Calculated properties

According to r²SCAN, LaCr$_{2}$C$_{2}$ (Fddd) has a formation energy of -0.1 eV per atom.

According to r²SCAN+U, Ca$_{2}$Co(BO$_{3}$)$_{2}$ (C2/m) has a mean spins with what they induce (Co) of 3 μB.

At the r²SCAN level, Pd$_{5}$Cu$_{2}$Bi (I4/mmm) shows an elastic constant (C11) of 213 GPa, an elastic constant (C12) of 117 GPa, an elastic constant (C13) of 141 GPa, an elastic constant (C33) of 177 GPa, an elastic constant (C44) of 59.9 GPa and an elastic constant (C66) of 38.9 GPa.

At the r²SCAN level, Ti$_{8}$Al (I4/mmm) (remark: the magnetic order is undecided) shows a magnetic moment of 0.0 μB per atom.

At the r²SCAN level, Ca$_{2}$YMgSe$_{4}$ (P2/m) shows an elastic constant (C11) of 110 GPa, an elastic constant (C12) of 34.3 GPa, an elastic constant (C13) of 41.3 GPa, an elastic constant (C22) of 112 GPa, an elastic constant (C23) of 41.6 GPa and an elastic constant (C33) of 101 GPa.

At the r²SCAN+SOC level, conduction-band electrons in Ba$_{2}$Mg$_{2}$As$_{2}$O (C2/m) shows a highest power factor over relaxation time (300 K) of 3.1 ×10¹⁰ W/(m K² s), a highest power factor over relaxation time (600 K) of 11 ×10¹⁰ W/(m K² s) and a highest power factor over relaxation time (900 K) of 23 ×10¹⁰ W/(m K² s).

According to r²SCAN, MnRhTiSe$_{4}$ (Cm) has an elastic constant (C11) of 104 GPa, an elastic constant (C12) of 42.3 GPa, an elastic constant (C13) of 40.6 GPa, an elastic constant (C22) of 131 GPa, an elastic constant (C23) of 46.3 GPa and an elastic constant (C33) of 122 GPa.

At the r²SCAN shifted to the HSE06 gap level, Li$_{2}$PtTeO$_{6}$ (Pnn2) shows a refractive index at 589 nm (along a) of 2.09, a refractive index at 589 nm (along b) of 2.30 and a refractive index at 589 nm (along c) of 2.23.

According to r²SCAN, Na$_{2}$SrCeO$_{4}$ (P2/m) has a hole mass (at 5° from [10−1]) of 1.6 m_e, a hole mass (at 2° from [101]) of 8.0 m_e and a hole mass (along b) of 11 m_e.

At the the study of a defect in HSE06 (with r²SCAN's lattice and size correction) level, a Br substitutional on O in corundum-type Mg$_{4}$Ta$_{2}$O$_{9}$ shows a Br's donor level below the conduction-band bottom, by HSE06 of 1.01 eV, a defect's acceptor level by HSE06, above the valence-band top of 5.31 eV and a defect's deepest level by HSE06, from the nearer band edge of 1.01 eV.

According to r²SCAN, BaHf$_{3}$N$_{4}$ (P6$_{3}$/mmc) has a nearest neighbours (Hf–N) of 2.17 Å and a nearest neighbours (Ba–N) of 2.81 Å.

According to r²SCAN, BaCaGa4O8 (Imm2) (at 300 K) has a median free path (heat carriers) of 23 nm, a median speed (heat carriers) of 2.6 km/s and a median lifetime (heat carriers) of 8.3 ps.

According to r²SCAN, Cu$_{6}$AuGa$_{2}$ (Immm) has a permittivity at 633 nm (ε1) of -17 and a permittivity at 633 nm (ε2) of 11.

According to r²SCAN+rVV10, Ba$_{3}$Zn$_{2}$Sb$_{2}$As$_{2}$ (C2/m) has an interband ε2 (3 eV) of 13 and an interband ε2 (5 eV) of 7.5.

According to r²SCAN, Ca2MgTeO6 (P21/c) (at 600 K) has a lattice thermal conductivity of 3.2 W/(m K), an isotopically pure lattice thermal conductivity of 3.2 W/(m K), a lattice thermal conductivity in 100 nm grains of 2.7 W/(m K), a lattice thermal diffusivity of 0.98 mm²/s, an isochoric heat capacity of 3.28 MJ/(m³ K) and a heat capacity weighted anharmonic linewidth percent of frequency of 4.4.

According to r²SCAN, NbGaAl (Cmcm) has an interband ε2 (3 eV) of 17 and an interband ε2 (5 eV) of 17.

At the WC level, B2 RuAl (Pm$\bar{3}$m) shows a density of states within about 0.4 eV of the Fermi level of 0.770 states/eV per atom.

At the HSE level, Ba$_{2}$Ta$_{2}$O$_{7}$ (Imma) shows a volume of 15 Å³ per atom.

According to GGA-PBEsol, a neutral Co vacancy defect (site 2 of 3) in Co$_{5}$Ga$_{3}$ (Cmmm) (32 atoms/cell) has a density of states within about 0.4 eV of the Fermi level of 0.992 states/eV per atom, a spin polarisation near the Fermi level of -43.17 %, a net spin moment of the cell of 15.41 μB and a largest spin moment on one atom of 1.700 μB.

According to r²SCAN, Li$_{4}$Ge$_{9}$O$_{20}$ (C2) has an electrons per atom (filled shells, Ge 4s) of 0.6, a band centre from the valence band top (filled shells, Ge 4s) of -7.34 eV, an electrons per atom (filled shells, Ge 4p) of 1.0, a band centre from the valence band top (filled shells, Ge 4p) of -4.20 eV, an electrons per atom (filled shells, O 2p) of 5.0 and a band centre from the valence band top (filled shells, O 2p) of -2.35 eV.

According to PBEsol+SOC, CoPt2Pd (P4/mmm) (spins up-up-down-down) has a largest spin moment on one atom of 1.729 μB and a largest orbital moment on one atom, in size of 0.058 μB.

At the HSE level, Au interstitial migration in 4H-SiC (q = +1) (remark: r2SCAN's value in the smaller cell, where this and the later corrections are taken, differs from the larger cell's by 0.27 eV; this method missed its lab check) shows a migration barrier (within the (0 0 1) plane) of 0.86 eV.

According to PBE0, Nb on Hf's site next to Sn on Hf's site in monoclinic HfO2 (P21/c) has a transition level above valence band (+1/0) of 4.16 eV, a transition level above valence band (0/-2) of 4.89 eV and a transition level above valence band (-2/-3) of 5.35 eV.

According to r²SCAN+rVV10 shifted to the HSE06 gap, Sr2Sb3 (P21/c) has a refractive index at long wavelengths of 4.49, an electronic permittivity of 20.2, a refractive index at 589 nm of 3.55, a birefringence at long wavelengths of 0.197, a birefringence at 589 nm of 0.703 and an onset of direct absorption at 1 per μm of 0.77 eV.